DFT results

Q: What does rVV10 give for ordered Zr<sub>2</sub>PSe<sub>0.5</sub>S<sub>1.5</sub> (Pm, No. 6)?
A: The near-Fermi-level density of states (DOS, window half-width ≈ 0.4 eV) is 0.345 states/eV per atom, the isotropic shear modulus μ (Hill approximation) is 29.60 GPa, the Young's modulus (Voigt–Reuss–Hill average) is 74.62 GPa, the highest zone-center phonon frequency of the computed cell is 367.3 cm-1, the mixing energy relative to Zr<sub>2</sub>PS<sub>2</sub> and Zr<sub>2</sub>PSe<sub>2</sub> in the R-3m structure is 0.932 meV atom⁻¹ and the Poisson's ratio (Hill) is 0.261.

Task: estimate the MS0 result for Y<sub>3</sub>ZrIr<sub>2</sub>Rh<sub>2</sub> (P4mm, No. 99) (SL with (m, n) = (2, 2)).
Answer: near-Fermi-level density of states (DOS, window half-width ≈ 0.4 eV) 0.499 states/eV per atom

Task: estimate the HSE06 hybrid DFT result for Zr substituting for La in La3Pd2CuAl3 (P31m) (1 in 9).
Answer: near-Fermi-level density of states (DOS, window half-width ≈ 0.4 eV) 0.435 states/eV per atom

Task: estimate the HSE06 hybrid DFT result for Sc5N4 (R-3m).
Answer: near-Fermi-level density of states (DOS, window half-width ≈ 0.4 eV) 0.300 states/eV per atom

Q: What does HSE06 hybrid DFT give for CrPt<sub>2</sub>Al (P4/mmm, No. 123)?
A: The near-Fermi-level density of states (DOS, window half-width ≈ 0.4 eV) is 0.217 states/eV per atom and the maximum local spin moment is 3.771 Bohr magnetons.

Task: estimate the r²SCAN+SOC result for neutral antisite rhodium on the gold sublattice (Rh<sub>Au</sub>) in NbRhAu (I4mm, No. 107) (27-atom host supercell).
Answer: near-Fermi-level density of states (DOS, window half-width ≈ 0.4 eV) 0.546 states/eV per atom

Q: What does DFT (PBEsol) give for a neutral vacant silicon site (Va<sub>Si</sub>) (site 1 of 2) in Cu<sub>2</sub>Si (P-62m, No. 189) (27-atom host supercell)?
A: The near-Fermi-level density of states (DOS, window half-width ≈ 0.4 eV) is 0.270 states/eV per atom.

Task: estimate the r2SCAN meta-GGA result for Fe<sub>6</sub>Sn<sub>3</sub>Si<sub>2</sub>Ge (Immm, No. 71).
Answer: near-Fermi-level density of states (DOS, window half-width ≈ 0.4 eV) 0.641 states/eV per atom, isotropic shear modulus μ (Hill approximation) 32.10 GPa, Young's modulus (Voigt–Reuss–Hill average) 91.20 GPa, highest zone-center phonon frequency of the computed cell 286.2 cm-1, mixing energy relative to Fe<sub>2</sub>SnGe and Fe<sub>2</sub>SnSi in the Fm-3m structure 4.784 meV atom⁻¹ and Poisson's ratio (Hill) 0.421

Q: What does DFT-LDA give for a substitutional silver impurity at the nickel site (Ag<sub>Ni</sub>) in SrCuNiP<sub>2</sub> (I-4m2, No. 119) (site fraction 1/5)?
A: The near-Fermi-level density of states (DOS, window half-width ≈ 0.4 eV) is 0.292 states/eV per atom.

Task: estimate the r2SCAN meta-GGA result for Pb2HfNbO6 (No. 225).
Answer: near-Fermi-level density of states (DOS, window half-width ≈ 0.4 eV) 0.380 states/eV per atom and highest zone-center phonon frequency of the computed cell 799.8 cm-1

Task: estimate the HSE06 hybrid DFT result for AlNi<sub>3</sub>Pt<sub>4</sub> (I4/mmm, No. 139).
Answer: near-Fermi-level density of states (DOS, window half-width ≈ 0.4 eV) 0.310 states/eV per atom, spin polarization near E<sub>F</sub> -38.14 %, highest zone-center phonon frequency of the computed cell 271.7 cm-1 and maximum local spin moment 1.288 Bohr magnetons

Task: estimate the r2SCAN meta-GGA result for MoCrSb<sub>4</sub> (Cm, No. 8).
Answer: near-Fermi-level density of states (DOS, window half-width ≈ 0.4 eV) 0.395 states/eV per atom and maximum local spin moment 3.091 Bohr magnetons